Calculated properties

## Ni13Pt8Si2B6 (space group Fm-3m)
r2SCAN meta-GGA results
unit cell volume (116 atoms): 1289 Å³

## Ca2Fe2As2N (space group C2/m)
r2SCAN meta-GGA results
unit cell volume (Z = 2): 248.5 Å³
volume per atom: 17.75 Å³

## rhombohedral WS2
PBE+D3(BJ) results
unit cell volume (hexagonal axes): 156.3 Å³
number of formula units Z: 3

## In4AlGaP4Sb2 (space group Cm)
r2SCAN meta-GGA results
unit cell volume (24 atoms): 639.1 Å³

## Sc4Pd4SnPb (space group P4/m)
DFT (PBEsol) results
unit cell volume (10 atoms): 187.3 Å³

## ZrMoP2 (space group Imm2)
optB88-vdW results
unit cell volume: 133.6 Å³
number of formula units Z: 2
volume per atom: 16.70 Å³

## CsRbH2 (space group P4/mmm)
PBE+SOC results
unit cell volume: 123.5 Å³
number of atoms in the cell: 4
volume per atom: 30.87 Å³

## PbZnTe2 (space group I4/mcm)
PET-MAD-S 1.6 (machine-learned potential) results
unit cell volume: 460.0 Å³
number of atoms in the cell: 16
volume per atom: 28.75 Å³